Simulation summary

Within r2SCAN, Zr$_{2}$ZnN [R$\bar{3}$m, No. 166] is found to have an optical reflectivity R at 450 nm of 47 %, an optical reflectivity R at 550 nm of 58 %, an optical reflectivity R at 633 nm of 57 % and an optical reflectivity R at 650 nm of 56 %. Within PBEsol, TiHfTaGe$_{6}$ [P2, No. 3] (remark: without LO-TO splitting) is found to have a maximum zone-center phonon frequency (no LO-TO splitting) of 278 cm⁻¹. The (110) facet of CsAlSe$_{2}$ [Ama2, No. 40] (thickness t = 13.8 Å) was studied in N12-SX, where its calculated E$_{g}$ equals 3.4 eV. GeSeS [P2$_{1}$/c, No. 14] was studied in r2SCAN, where its electronic dielectric permittivity ε$_{el}$ (r2SCAN meta-GGA) equals 5.71. BeCdGeO$_{4}$ [I$\bar{4}$, No. 82] was studied in HSE06, where its Debye temperature Θ$_{D}$ from the average sound velocity equals 462.5 K. Ba$_{2}$SrSeO$_{6}$ [Fm$\bar{3}$m, No. 225] (for T = 300 K) was studied in r2SCAN, where its ω at 50% κ$_{ph}$ accumulation (100 nm grains) equals 99 cm⁻¹ and its ω at 90% κ$_{ph}$ accumulation (100 nm grains) equals 305 cm⁻¹. MnTi$_{5}$Te$_{10}$ [P$\bar{1}$, No. 2] was studied in r²SCAN+rVV10, where its incompressibility equals 38 GPa. Within r2SCAN, Cu2ZnBr4 [P-42m] (at 4.5 GPa) is found to have a lowest Γ-point phonon frequency excluding acoustic modes (imaginary reported as negative) of 41.78 cm⁻¹. Within r2SCAN, Sr$_{4}$PdAg$_{3}$ [Pmm2, No. 25] is found to have an elastic constant C$_{44}$ of 20.6 GPa, an elastic constant C$_{55}$ of 16.0 GPa and an elastic constant C$_{66}$ of 20.2 GPa. Pt2CuAs [Fm-3m] was studied in HISS+SOC, where its calculated E$_{g}$ equals 0.0 eV. Ca4As2Te [Fd-3m] was studied in r²SCAN+rVV10 (remark: without LO-TO splitting), where its maximum zone-center phonon frequency (no LO-TO splitting) equals 262 cm⁻¹. SrInAlTe$_{4}$ [P4/nbm, No. 125] was studied in PET-MAD-S 1.6 (machine-learned potential), where its volume per atom equals 35 Å³/atom. AgAuGa2Te4 [I-4] (temperature: 300) was studied in r²SCAN+rVV10, where its r2SCAN Boltzmann-transport lattice thermal conductivity κ$_{l}$ along the best-conducting direction at 300 K equals 0.58 W/m·K, its isotropic average of the lattice thermal conductivity tensor at 300 K without isotopic disorder (phonon Boltzmann equation, r2SCAN meta-GGA) equals 0.56 W/m·K, its four-phonon scattering fraction for heat-carrying modes at 300 K from the Boltzmann transport equation with r2SCAN equals 33.4 %, its phonon mean free path at which the normalized cumulative κ$_{L}$ reaches 0.5 (BTE with r2SCAN, T = 300 K) equals 6.9 nm, its lattice thermal conductivity along the a axis at 300 K from the Boltzmann transport equation with r2SCAN equals 0.58 W/m·K and its BTE-calculated b-direction phonon thermal conductivity κ$_{ph}$ at 300 K in r2SCAN equals 0.58 W/m·K. Within r²SCAN+rVV10, Pnma ScAlO3(110) on P2/c NiWO4(010) is found to have a separation work of 1.44 J/m², a shortest interatomic distance across the interface of 1.99 Å and an interface dipole Δ of 0.27 eV. Within r2SCAN, AgAu$_{3}$Zn$_{6}$ [P2$_{1}$/m, No. 11] is found to have an intraband plasma frequency of 7.32 eV, a root-mean-square Fermi velocity of 11.2 ×10⁵ m/s, a product of electrical resistivity ρ and carrier mean free path λ of 10.8 ×10⁻¹⁶ Ω m², a smallest principal plasma frequency of 6.65 eV, a largest principal plasma frequency of 8.15 eV and a ρλ product along the best axis of 9.04 ×10⁻¹⁶ Ω m². Within r²SCAN with HSE06 band edges, a chlorine-for-oxygen substitution (Cl$_{O}$) in pyrochlore Sc$_{2}$Si$_{2}$O$_{7}$ [Fd$\bar{3}$m, No. 227] (Wyckoff position 48f (0.43, 0.12, 0.12)) (remark: further charges may be stable) is found to have a no-phonon line energy for hole trapping by the defect in charge state 0 of 4.88 eV, a Franck-Condon shift d$_{FC}$ for capture of a hole by a center of charge 0 of 0.76 eV, an average vibrational quantum for hole capture by a center of charge 0 of 77 meV, a lower limit on the Huang–Rhys factor for hole capture by a center of charge 0 of 9.9, a crossing-point barrier for nonradiative multiphonon hole capture by the center in charge state 0 of 5.58 eV and a photoluminescence peak energy for radiative recombination of a valence-band hole with the defect in charge state 0 of 4.12 eV. the ZrNi$_{2}$Si$_{2}$/Ge(001) metal-semiconductor junction was studied in r2SCAN, where its specific interfacial energy equals 1.29 J/m². Within r2SCAN, Lu$_{2}$Rh$_{3}$Cd [P$\bar{3}$m1, No. 164] is found to have an average Bader charge of Lu of 1.57 e, an average Bader charge of Rh of -1.09 e and an average Bader charge of Cd of 0.13 e. Within MACE-MPA-0 (machine-learned potential), Pt$_{7}$Ni [Fm$\bar{3}$m, No. 225] (uniaxial strain ε = -2% along [111]) is found to have a volume per atom of 15 Å³/atom. Within r2SCAN, TaNb$_{2}$Fe$_{5}$B$_{2}$ [P4/mbm, No. 127] is found to have a number of electrons in occupied 2p states per B atom of 2.7 and a centroid of the occupied B 2p PDOS (E$_{F}$ = 0) of -4.21 eV. Within r2SCAN, Ta$_{4}$NbRu$_{5}$ [P4/mmm, No. 123] is found to have an optical reflectivity R at 450 nm of 55 %, an optical reflectivity R at 550 nm of 53 %, an optical reflectivity R at 633 nm of 51 % and an optical reflectivity R at 650 nm of 51 %. Within r²SCAN+rVV10, F-43m ZnTe(110) on Fm-3m NdN(100) is found to have a separation work of 0.598 J/m², a shortest interatomic distance across the interface of 1.99 Å and an interface dipole Δ of 1.87 eV. AsTeS$_{2}$ [P1, No. 1] was studied in r²SCAN+rVV10, where its energy above the hull (EAH) equals 63 meV/atom, its cohesive energy (E$_{coh}$) equals 2.97 eV/atom, its ρ$_{calc}$ equals 3.81 g/cc and its heat of formation with spin-orbit effects included equals -0.045 eV/atom. Within r²SCAN with HSE06 band edges, N on S's site in Li2CdSiS4 [Pmn21] (site 2a at 0 0.69 0.34) (remark: further charges may be stable) is found to have a (2+/0) CTL above the VBM of 0.47 eV, a (2+/0) CTL below the CBM of 3.39 eV, a (0/-) CTL above the VBM of 1.27 eV and a (0/-) CTL below the CBM of 2.60 eV. The Se 3d level in wurtzite-stannite Cu$_{2}$ZnSiSe$_{4}$ (reference: 2H-NbSe2, in space group 194) was studied in r2SCAN, where its binding energy E$_{B}$ (E$_{VBM}$ = 0) equals 54.68 eV, its shift in binding energy equals 1.58 eV, its initial-state contribution to the binding energy shift equals 0.90 eV and its final-state contribution to the CLS equals 0.68 eV. LaCu$_{2}$Al [P6$_{3}$/mmc, No. 194] was studied in r2SCAN, where its interband part of Im ε(ω) at a photon energy of 3 eV equals 8.0 and its interband part of Im ε(ω) at a photon energy of 5 eV equals 7.0. Interstitial hydrogen (H$_{i}$) in RbI$_{3}$ [Pnma, No. 62] (optimal growth conditions for forming the defect) was studied in r²SCAN+rVV10 with HSE06 band edges, where its ΔH$_{f}$ (E$_{F}$ = E$_{VBM}$ + E$_{g}$/2) equals 1.34 eV. gamma-CuI was studied in BEEF-vdW, with its ensemble's spread, where its formation energy per atom equals -0.2 eV/atom. In experiments on it, the formation enthalpy is -67.8 kJ/mol (298.15 K). Neutral antisite lead on the selenium sublattice (Pb$_{Se}$) (site 3 of 3) in Pb$_{5}$SSe$_{3}$Te [Cm, No. 8] (30-atom supercell) was studied in rev-vdW-DF2+SOC (remark: doubtful), where its total spin magnetic moment of the cell equals 0.107 μ_B and its highest spin moment of any atom equals 0.009 μ_B. Within r²SCAN+rVV10, AgH2Cl4 [P-1] is found to have an electron effective mass for density of states calculations of 11 m_0, an electron effective density of states (Nc) at 300 K of 9.1e+20 cm^-3, an E(next same-spin CB) − E(lowest CB) of 0.00 eV, an effective mass (holes) of 5.6 m_0, a m$_{dh}$* of 9.5 m_0 and an effective density of states for holes at T = 300 K of 7.3e+20 cm^-3. A sulfur self-interstitial (S$_{i}$) in Sc$_{2}$O$_{2}$S [P6$_{3}$/mmc, No. 194] was studied in r²SCAN with HSE06 band edges, where its number of unpaired electrons (q = +2) equals 0.00, its number of unpaired electrons (q = +1) equals 1, its number of unpaired electrons (q = 0) equals 0.00 and its number of unpaired electrons (q = -2) equals 0.00. Ag$_{3}$CuPd$_{3}$O$_{8}$ [C2/m, No. 12] was studied in r²SCAN+U, where its formation energy per atom equals -0.5 eV/atom.